DFT results

AM05 run on AgRbB₂F₈ (Amm2) (remark: doubtful: the cell and its end members may not have kept one structure) finished: energy of mixing from RbBF4 and AgBF4 in the Cmcm structure = 20.49 meV/atom